DFT results

formula	space group	system	functional	remark	result
(0001) V3Mn3Si2 surface	#155	-	r2SCAN meta-GGA	-	vacuum work function 4.18 eV
MgCrF6	#148	-	r2SCAN+U	-	mean phonon frequency ⟨ω⟩ for Mg atoms 324 1/cm; mean phonon frequency ⟨ω⟩ for Cr atoms 389 1/cm; mean phonon frequency ⟨ω⟩ for F atoms 315 1/cm
LaRuPtGe2	P4/nmm	-	r2SCAN meta-GGA	-	lanthanum 5d occupation number per atom 2.0; mean energy of the filled lanthanum 5d states measured from the Fermi level -2.79 eV; lanthanum 4f occupation number per atom 0.2; mean energy of the filled lanthanum 4f states measured from the Fermi level -1.74 eV; ruthenium 4d occupation number per atom 7.5; mean energy of the filled ruthenium 4d states measured from the Fermi level -2.04 eV
Sr3Cu2Fe2O5S2	I4/mmm	-	r2SCAN meta-GGA	-	ΔH_f -1.96 eV per atom
V8C2N	#12	-	r2SCAN meta-GGA	-	real part of the relative permittivity at 633 nm 4.0; ε_2 at 633 nm 27
TaFeGe	#189	-	r2SCAN meta-GGA	-	absolute value of the spin moment μ_S at the Fe site (SOC included) 2.26 μB
BaYAuSe3	#62	-	r2SCAN+rVV10	-	zz component of the Ba electric-field-gradient tensor in its principal axis system 4.76 ×10²¹ V/m²; electric field gradient asymmetry η at the barium nucleus 0.19; modulus of the barium nuclear quadrupole coupling e²Qq/h 27.2 MHz; highest pure quadrupole resonance frequency of barium 13.7 MHz; zz component of the Y electric-field-gradient tensor in its principal axis system -2.85 ×10²¹ V/m²; electric field gradient asymmetry η at the yttrium nucleus 0.69
LiMgPdSn-type VCoRuSi	-	-	r2SCAN meta-GGA	-	vanadium 3d occupation number per atom 3.9; mean energy of the filled vanadium 3d states measured from the Fermi level -2.52 eV; cobalt 3d occupation number per atom 7.9; mean energy of the filled cobalt 3d states measured from the Fermi level -2.38 eV; ruthenium 4d occupation number per atom 7.5; mean energy of the filled ruthenium 4d states measured from the Fermi level -3.33 eV
K4BeP2	#166	Li_Be, in the growth that favours it most	r2SCAN+rVV10 with HSE06 band edges	further charges may be stable	formation energy in the 0 charge state with the Fermi level at the valence band maximum 0.88 eV; formation energy in the -1 charge state with the Fermi level at the valence band maximum 1.99 eV
Ba3Mg2As4	C2/m	-	PBE0	doubtful: the run may have ended in a false, metastable or unconverged electronic or spin state	calculated energy separation between the highest filled and lowest empty states 0.112 eV
scandium orthovanadate	#63	free carriers (electrons)	HSE06 + spin-orbit coupling	-	Seebeck coefficient S at room temperature and doping concentration 1e+18 cm⁻³ -518 uV/K; Seebeck coefficient S at room temperature and doping concentration 1e+19 cm⁻³ -322 uV/K; Seebeck coefficient S at room temperature and doping concentration 1e+20 cm⁻³ -143 uV/K; Seebeck coefficient S at room temperature and doping concentration 1e+21 cm⁻³ -54 uV/K
CsAc(CO3)2	C2/c	-	r2SCAN shifted to the HSE06 gap	-	direct absorption onset at α = 1 μm⁻¹ 7.02 eV; calculated blueshift of the absorption onset from the bandgap 0.60 eV; direct absorption onset at α = 10 μm⁻¹ 7.74 eV; direct contribution to the absorption coefficient at 589 nm 0.00 per μm; limiting efficiency of a 0.5-micrometre-thick solar cell based on the direct absorption spectrum 0.0 %
ZnBeSi2N4	I-4	Ni on Zn's site	r2SCAN with HSE06 band edges	-	ZPL of the conduction-band-to-defect transition (initial charge state +1) 3.18 eV; Franck-Condon shift d_FC for capture of an electron by a center of charge +1 0.50 eV; average phonon energy for electron capture in charge state +1 90 meV; lower-bound Huang-Rhys factor for capture of an electron by the defect with charge +1 5.6; classical barrier for nonradiative electron capture in the +1 charge state 3.58 eV; luminescence peak if a centre of charge +1 captures an electron radiatively 2.68 eV
YNiCu2	R3m	-	r2SCAN meta-GGA	-	plasma frequency ω_p 4.74 eV; Fermi velocity v_F (rms) 5.36 ×10⁵ m/s; electrical resistivity times electron MFP 12.2 ×10⁻¹⁶ Ω m²; lowest Drude plasma frequency 3.40 eV; largest principal value of ω_p 5.28 eV; ρ × λ (best axis) 10.1 ×10⁻¹⁶ Ω m²
C12H14N2O5	#2	-	r2SCAN+rVV10	-	calculated E_g^dir 2.58 eV
hafnium diphosphide	#62	-	r2SCAN + spin-orbit coupling	The undoped crystal's own electrons and holes change the coefficient by 10 μV/K or more up to 10²¹ per cm³ at 300 K, up to 10²¹ at 600 K and up to 10²¹ at 900 K, and the second set's often at heavier doping and lower temperature too. Those values, of which some even have their sign reversed, hang on the overlap, and on giving electrons and holes the same relaxation time. r2SCAN can close a real gap. HSE06 gives these bands no gap	undoped conductivity σ along lattice vector c divided by scattering time τ at room temperature 40 ×10¹⁸ per Ω m s; undoped conductivity σ along lattice vector c divided by scattering time τ at 600 K 42 ×10¹⁸ per Ω m s; undoped conductivity σ along lattice vector c divided by scattering time τ at 900 K 45 ×10¹⁸ per Ω m s
CaSn3Se4	#221	-	optB88-vdW	-	calculated E_g 0.00 eV
non-crystalline Zn0.8W0.2Ox	-	-	r2SCAN+rVV10	a learned potential made the glass	high-frequency dielectric constant 3.90; ε_s 15.8
MoCoAs	Pnma	-	r2SCAN meta-GGA	-	zz component of the Mo electric-field-gradient tensor in its principal axis system -7.34 ×10²¹ V/m²; electric field gradient asymmetry η at the molybdenum nucleus 0.13; modulus of the molybdenum nuclear quadrupole coupling e²Qq/h 3.91 MHz; highest pure quadrupole resonance frequency of molybdenum 1.17 MHz; zz component of the Co electric-field-gradient tensor in its principal axis system -0.52 ×10²¹ V/m²; electric field gradient asymmetry η at the cobalt nucleus 0.55
Bi3ScO6	#148	-	OFR2	-	effective mass of electrons 1.28 m0
Y2MgMoO6	#14	-	r2SCAN meta-GGA	the magnetic order is undecided	maximum local magnetic moment 1.02 μB; spontaneous magnetization 0.00 T; energy change from FM to the most stable non-FM ordering -1 meV per magnetic atom
tetradymite-type Sb2Te2Se	-	-	r2SCAN+rVV10	-	electron effective mass for density of states calculations 0.10 m0; effective density of states in the conduction band at room temperature 8.4e+17 cm^-3; energy separation to the next conduction band 0.36 eV; valence-band hole effective mass 0.13 m0; valence band DOS mass 0.11 m0; VB effective density of states at room temperature 9.7e+17 cm^-3
Cs2PbZnF6	Fm-3m	-	DD-r2SCANH	-	calculated E_g 7.83 eV
Na2PbI4	#74	Imma order with 62% unlike pairs	r2SCAN meta-GGA	-	directionally averaged hole effective mass (harmonic mean) 0.450 m0; energy relative to the ordered Cmmm structure 53.31 meV atom⁻¹